DFT results

Task: estimate the TASK result for FePt3 (space group P6_3/mmc).
Answer: total magnetic moment 5.05 μB per formula unit

Task: estimate the GGA-PBE result for Ti2Fe3Ge2 (space group R3m).
Answer: total magnetic moment 1.77 μB per formula unit